We ran r2SCAN on Pd14PtSe (Amm2) and found that its size of the spin moment per platinum atom with spin-orbit interaction included is 0.18 Bohr magnetons and its total spin moment M_spin with spin–orbit coupling (SOC) is 3.08 μB per formula unit.
When Cs₂Pu(PO₄)₂ (P-3m1, No. 164) is calculated with r2SCAN, the size of the spin moment per plutonium atom with spin-orbit interaction included is 3.40 Bohr magnetons.
When Cm₂Zr₂O₇ (Fd-3m, No. 227) is calculated with r2SCAN, the magnitude of the Cm spin magnetic moment with spin-orbit coupling is 6.20 Bohr magnetons.
We ran r2SCAN+U on RbCaPuBr6 (P-31c) and found that its size of the spin moment per plutonium atom with spin-orbit interaction included is 4.65 Bohr magnetons and its total spin moment M_spin with spin–orbit coupling (SOC) is 4.86 μB per formula unit.
When La₃ScSn₂ (Immm, No. 71) is calculated with r2SCAN, the size of the spin moment per lanthanum atom with spin-orbit interaction included is 0.24 Bohr magnetons, the size of the spin moment per scandium atom with spin-orbit interaction included is 0.44 Bohr magnetons and the total spin moment M_spin with spin–orbit coupling (SOC) is 2.28 μB per formula unit.
When TaFe₂Ir (P4/mmm, No. 123) is calculated with r2SCAN, the size of the spin moment per iron atom with spin-orbit interaction included is 2.36 Bohr magnetons.
When TlAgMnCl₅ (P-1, No. 2) is calculated with r2SCAN+U+rVV10, the size of the spin moment per silver atom with spin-orbit interaction included is 0.27 Bohr magnetons and the size of the spin moment per manganese atom with spin-orbit interaction included is 4.34 Bohr magnetons.
We ran r2SCAN on Y₅PuS₆ (C2/m, No. 12) and found that its size of the spin moment per plutonium atom with spin-orbit interaction included is 4.82 Bohr magnetons.